Simulation summary

Within HSE06, a (1 0 0)-oriented surface of dittmarite-type KH2NiPO5 (8.3 Å thick layer) is found to have a surface electron affinity of 2.36 eV. Within r²SCAN, AgZn$_2$GaS$_4$ (110) [I$\bar{4}$2m, tetragonal] (top layer AgGaS$_2$, then S, from the bulk band edges) is found to have a surface electron affinity of 4.05 eV.